Computed values

Calculations on Sn3Ge2Si (P3m1) with MACE-MPA-0 (machine-learned potential) yield a unit cell volume of 344.0 Å³, a number of formula units Z of 2 and a volume per atom of 28.66 Å³. Calculations on Sn (R$\bar{3}$m) with DFT-r2SCAN yield a unit cell volume (hexagonal axes, 9 atoms) of 244.5 Å³ and a volume per atom of 27.17 Å³.